Calculations on HgTl$_{2}$PbCl$_{4}$ (mercury thallium lead chloride) in C2/m (biaxial ε$_{∥}$ = -1%, (100) plane) with DFT (r2SCAN) (remark: without LO-TO splitting) yield a highest phonon wavenumber at q = 0 (without LO–TO splitting) of 197 cm-1.

Calculations on theta-copper dialuminide with DFT (r2SCAN) yield an electronic DOS at the Fermi energy of 0.32 per eV per atom.

Calculations on LiNb$_{2}$VRh$_{4}$Sb$_{3}$Te in P$\bar{4}$2m (double counting: fixed, bands: pbesol, kelvin: 600) with PBEsol+DMFT at 600 K with a fixed double counting, paramagnetic yield a DMFT gap in the paramagnetic phase of 0.0 eV, an effective mass enhancement from dynamical mean-field theory of 2.37, a DMFT-calculated electronic heat capacity coefficient per f.u. of 31.8 mJ/(mol K²), a largest long-lived local moment along one axis in paramagnetic DMFT of 1.25 μ_B and a largest DMFT instantaneous on-site magnetic moment (z component) of 2.22 μ_B.

With DFT (r2SCAN), we obtain for intermetallic Ca$_{2}$Zn$_{6}$Ga in P$\bar{3}$m1 an orbital-resolved DOS at E$_{F}$ for Ca 3d (eV⁻¹ per Ca atom) of 0.44, an orbital-resolved DOS at E$_{F}$ for Zn 3d (eV⁻¹ per Zn atom) of 0.007, an orbital-resolved DOS at E$_{F}$ for Ga 4s (eV⁻¹ per Ga atom) of 0.034 and an orbital-resolved DOS at E$_{F}$ for Ga 4p (eV⁻¹ per Ga atom) of 0.45.

With DFT (r2SCAN), we obtain for Ba$_{2}$ZnGe$_{2}$OS$_{6}$ in P$\bar{4}$2$_{1}$m a ΔE$_{hull}$ of 0.0 meV atom⁻¹, a cohesive energy of 4.29 eV atom⁻¹ and a density ρ of 3.82 g cm⁻³. When it is measured, the density is 3.74 g/cm³ (tetragonal, directly measured density).

With r2SCAN+D3(BJ), we obtain for VPtS$_{3}$Se in P3m1 (remark: without LO-TO splitting) a highest phonon wavenumber at q = 0 (without LO–TO splitting) of 353 cm-1.

With DFT (PBEsol), we obtain for Mg2NiCu3 in R-3m a volume per atom of 14 Å^3/atom.

With DFT (r2SCAN), we obtain for ScGa$_{5}$N$_{6}$ (scandium gallium nitride) in P3m1 a m$_{e}$* of 0.21 m₀.

With DFT (PBEsol), we obtain for Co$_{5}$Al$_{4}$Si (cobalt aluminum silicide) in P4/mmm a lowest ω$_{opt}$(Γ) (< 0 if imaginary) of 105.8 cm-1.

Calculations on Fe$_{11}$Si$_{5}$ (iron silicide) in Pm$\bar{3}$m with DFT (r2SCAN) yield a density ρ of 7.39 g cm⁻³, a decomposition energy (negative if stable) of 64 meV atom⁻¹, a cohesive energy of 4.83 eV atom⁻¹ and a N(E$_{F}$) of 0.53 per eV per atom.

With r2SCAN and r2SCAN+rVV10, we obtain for W$_{3}$Te$_{2}$Se$_{4}$ in P$\bar{6}$m2 a highest infrared-active longitudinal optical mode frequency of 302 cm-1.

Calculations on Cs$_{6}$AuH$_{3}$Br$_{2}$ in C2/m with r2SCAN+rVV10 yield a hole effective mass along the b axis of 1.4 m₀, a hole effective mass along the c axis of 1.9 m₀ and a m$_{h}$* (⊥ bc plane) of 13 m₀.

With DFT (r2SCAN), we obtain for B2 cobalt monoaluminide (biaxial ε$_{∥}$ = +2%, (111) plane) a DOS within ~0.2 eV of E$_{F}$ of 0.433 states/eV per atom, a mean Fermi speed of 2.971 10⁵ m/s, a strain-induced change in total energy of 12.46 meV atom⁻¹ and a mean in-plane stress (negative in compression) of 8.585 GPa.

With vdW-DF2, we obtain for Al5P2As3 in I-4m2 a lowest ω$_{opt}$(Γ) (< 0 if imaginary) of 78.79 cm-1.

With DFT (PBEsol), we obtain for In$_{3}$Al$_{2}$Sb$_{4}$As in Imm2 a lowest ω$_{opt}$(Γ) (< 0 if imaginary) of 35.06 cm-1.

With PET-OMat-S (machine-learned potential), we obtain for intermetallic Ir$_{4}$PdPt$_{3}$ in I4/mmm a lowest ω$_{opt}$(Γ) (< 0 if imaginary) of 75.80 cm-1.

With r2SCAN+rVV10, we obtain for Sn$_{2}$GeF$_{8}$ (001) in C2/m (terminated by Sn over F) a γ$_{surf}$ of 0.1 J/m^2.

Calculations on intermetallic Pt$_{2}$MnAl in P4/mmm with DFT (r2SCAN) yield a bare intraband plasma frequency ħω_p of 4.87 eV, a minimum unscreened plasma energy over polarizations of 3.26 eV, an energy of the lowest-lying plasmon of 17.84 eV, a −ε$_{1}$/ε$_{2}$ at 633 nm of 0.01, a solar absorptivity of the opaque material of 43 % and a visible transmittance T$_{vis}$ at a film thickness of 10 nm of 31 %.

Calculations on Fr$_{4}$HgSb$_{2}$ (francium mercury antimonide) in R$\bar{3}$m with r2SCAN+rVV10 yield a ΔE$_{hull}$ of 0.0 meV atom⁻¹, a density ρ of 5.72 g cm⁻³ and a formation energy with SOC of -0.555 eV atom⁻¹.

Calculations on Mg$_{2}$Cd$_{2}$Te$_{3}$Se (11$\bar{1}$) in C2 (terminated by MgCdTeSe over Mg, from the bulk band edges) with r2SCAN+rVV10 yield a surface electron affinity (EA) of 3.8 eV.

Calculations on MgGa$_{2}$I$_{8}$ (magnesium gallium iodide) in C2/m with r2SCAN+rVV10 shifted to the HSE06 gap yield a refractive index along the b axis at 589 nm of 2.11, a real part of the refractive index at 589 nm with the electric field 23° off the a axis of 2.19 and a RI at 589 nm (21° from the c axis) of 2.22.

Calculations on chromium disulfide in P6$_{3}$/mmc with r2SCAN+rVV10 yield a χ (monolayer) of 5.55 eV, a geometric thickness of one layer (without vdW radii) of 2.91 Å, a layer strain upon isolation from the bulk of -0.2 %, a layer-to-layer distance in the crystal of 6.08 Å and a minimum interlayer atom–atom distance of 3.64 Å.

With DFT (r2SCAN), we obtain for PdAsTe in P2$_{1}$3 an electronic DOS at the Fermi energy of 0.50 per eV per atom.

Calculations on V$_{4}$O$_{3}$F$_{9}$ in P1 with r2SCAN+U yield an E$_{form}$ of -2.9 eV atom⁻¹.